| compound | symmetry | functional | remark | net magnetic moment per formula unit [μB] |
|---|---|---|---|---|
| CaNiSb | I41md, no. 109 | PBE | - | 0.00 |
| PdFe2 | Fmmm, no. 69 | PBEsol | another spin order may be lower | 5.91 |
| Cs2SnGeI6 | Cm, no. 8 | r2SCAN+rVV10 | - | 0.00 |
| LiCa2InSi2 | Pnma, no. 62 | r2SCAN | - | 0.00 |
| Mg3Cr4(PO4)6 | P-1, no. 2 | r2SCAN+U | - | 0.00 |
| BaCaNi4P4 | P4/mmm, no. 123 | r2SCAN | - | 0.00 |
| PbNiSn | I41/acd, no. 142 | PBE | - | 0.00 |
| Pd2Be | I4/mmm, no. 139 | r2SCAN | - | 0.00 |